First-principles data

| Compound | Space group | Method | Remark | Wiedemann–Franz electronic thermal conductivity at 300 K [W/(m K)] | Pugh's ratio B/G | Compressional wave velocity [km s⁻¹] | S-wave velocity VS [km s⁻¹] | Average sound velocity [km s⁻¹] | Debye temp. [K] | Theoretical minimum κL [W/(m K)] |
|---|---|---|---|---|---|---|---|---|---|---|
| La6Ir3O | Cmc21 | r2SCAN | metallic, and in good metals electrons carry most of the heat | 3.1 | 4.74 | 3.13 | 1.27 | 1.44 | 141 | 0.34 |